Computed values

CeIn2 in Cmmm
functional: PBEsol
cell volume (6 atoms): 152.3 Å³